Simulation summary

Crystal & Space group & Functional & Remark & E_form [eV per atom] \\
\hline
Ta-Ru-Al compound TaRu2Al3 & P4mm & HSE06 hybrid DFT & doubtful: it includes the strain energy of another functional's geometry & -0.72 \\